DFT results

With r²SCAN, we obtain for LaSc5O9 (Cm) (ε_[010] = -2.4%, uniaxial) a static dielectric constant of 22. With HSE06, we obtain for Ni3Bi (Fmmm) (remark: doubtful: it relaxed to a cell whose proportions differ from the given one's by over 8%) a computed bandgap energy of 0.0 eV. With r²SCAN, we obtain for HfFe4B (P6/mmm) a partial DOS of Hf 5d states at E_F per eV and Hf atom of 0.49, a partial DOS of Fe 3d states at E_F per eV and Fe atom of 0.49 and a partial DOS of B 2p states at E_F per eV and B atom of 0.19. With r²SCAN, we obtain for ScPd5Zn2 (I4/mmm) a 400–700 nm absorption cross section per volume of a sphere in water in the small-particle limit of 12 μm²/μm³ and a 700–1350 nm absorption cross section per volume of a sphere in water in the small-particle limit of 5.5 μm²/μm³. With r²SCAN, we obtain for Sc2AgAl8 (P4/mmm) a ħω_p of 4.45 eV, an RMS Fermi velocity of 5.97 ×10⁵ m/s, a ρλ of 17.0 ×10⁻¹⁶ Ω m², a ħω_p,min of 3.17 eV, a largest principal plasma frequency of 4.97 eV and a ρλ product along the best axis of 14.6 ×10⁻¹⁶ Ω m². Calculations on ordered MgSe0.5Te0.5 (R3m) with PBEsol yield a lowest optical phonon frequency at Γ (imaginary shown as negative) of 44.10 cm^-1. Calculations on Ca3CrTa3N8 (R-3m) with r2SCAN + spin-orbit coupling yield an orbital contribution to the Ta magnetic moment with spins oriented along the a axis of -0.004 μB. Calculations on MnNi2Cu (P4/mmm) with r²SCAN yield an average Bader charge of Mn of 0.68 e, an average Bader charge of Ni of -0.26 e and an average Bader charge of Cu of -0.16 e.